Calculated properties

Calculations on ScMnAu4 (space group No. 123) with v2-sregTM (remark: other calculations of this phase find no net moment) yield a magnetic moment of 3.89 μB per formula unit.
Calculations on KAgBi2O4 (space group No. 12) with HSE06 yield a net magnetic moment of 0.00 μB/formula unit.
Calculations on Mn6NiBi2 (space group No. 189) with LDA (remark: doubtful: it relaxed to a cell whose proportions differ from the given one's by over 8%; another spin order may be lower) yield a total spin moment of 1.47 μB/formula unit.
Calculations on RhNi6Au (space group No. 123) with SOGGA (remark: another spin order may be lower) yield a magnetic moment of 4.63 μB/formula unit.
Calculations on breyite (CaSiO3) with r2SCAN+rVV10 yield a magnetic moment of 0.00 μB/formula unit.
With r2SCAN+rVV10, we obtain for LiInTe2 (space group No. 115) a net magnetic moment of 0.00 μB per formula unit.
Calculations on PtNi5 (space group No. 12) with PBE yield a total spin moment of 3.66 μB/formula unit.
With PBE, we obtain for ScNiP (space group No. 62) a total magnetic moment of 0.00 μB per formula unit.
With r2SCAN+rVV10, we obtain for Cs2AgBiCl6 (space group No. 164) a magnetic moment per formula unit of 0.00 μB.
With r2SCAN, we obtain for ZnAlPSe (space group No. 55) a total spin moment per formula unit of 0.00 μB.
With PBEsol, we obtain for GdCoSi3 (space group No. 107) (remark: other calculations of this phase find no net moment) a net magnetic moment of 6.84 μB/formula unit.
With r2SCAN+rVV10, we obtain for Li2PtGe (space group No. 216) a net moment of 0.00 μB/formula unit.
With r2SCAN, we obtain for W4MnSi2 (space group No. 67) (remark: the magnetic order is undecided) a magnetic moment of 0.00 μB/formula unit.
Calculations on Ni5AlSi (space group P4/mmm) with r2SCAN yield a total magnetic moment of 0.31 μB/formula unit.
With r2SCAN, we obtain for Ta2RuPtSn2 (space group No. 115) a magnetic moment of 0.00 μB per formula unit.
With r2SCAN, we obtain for ZnIn2SnP4 (space group I-42m) a magnetic moment of 0.00 μB per formula unit.
With HSE06, we obtain for CuRhF6 (space group No. 163) a magnetic moment per formula unit of 2.0 μB.
Calculations on CrFeAs2 (space group P-3m1) with PBE (remark: another spin order may be lower) yield a net magnetic moment of 2.51 μB per formula unit.
Calculations on Mo2CoB2 (space group No. 127) with r2SCAN (remark: the magnetic order is undecided) yield a total magnetic moment of 0.00 μB per formula unit.
Calculations on Tl2CuCrBr6 (space group No. 225) with r2SCAN+U yield a magnetic moment of 0.00 μB per formula unit.
With r2SCAN, we obtain for RbCaCl2F (space group No. 123) a magnetic moment of 0.00 μB/formula unit.
Calculations on Co3Ir2O7 (space group No. 31) with r2SCAN+U yield a net magnetic moment of 0.00 μB/formula unit.
With r2SCAN, we obtain for 2H-GeSi a total spin moment per formula unit of 0.00 μB.
With PBEsol+SOC, we obtain for MnFe2CuN (space group No. 123) a net magnetic moment of 7.64 μB per formula unit.
Calculations on IrZnIn (space group No. 47) with r2SCAN yield a total magnetic moment per formula unit of 0.00 μB.
With PBE, we obtain for CaYb2Ga2H2 (space group No. 139) a total spin moment per formula unit of 0.00 μB.
With r2SCAN, we obtain for Fe2Co2Ge (space group No. 166) a net magnetic moment of 8.59 μB/formula unit.
With r2SCAN, we obtain for ScH2Br (space group No. 11) a magnetic moment of 0.00 μB per formula unit.
Calculations on MgRhF6 (space group No. 148) with PBEsol yield a magnetic moment per formula unit of 1.00 μB.
With r2SCAN, we obtain for Sc2Ti5O13 (space group Cmcm) a magnetic moment of 0.00 μB/formula unit.
Calculations on LiCaAuGe (space group No. 216) with r2SCAN yield a total magnetic moment of 0.00 μB per formula unit.
Calculations on Fe4Ga4SiGe (space group No. 12) with PBEsol+SOC (remark: not the ground state) yield a magnetic moment of 6.00 μB/formula unit.